Computed values

[HSE06 hybrid DFT] Si, interstitial copper (Cu_i): (+/0) charge transition level above the VBM = 1.12 eV, (+/0) charge transition level below the CBM = 0.03 eV; vs expt.: Si (Fd-3m): defect level below the conduction band = 0.15 eV (for Cu, donor, interstitial Cu)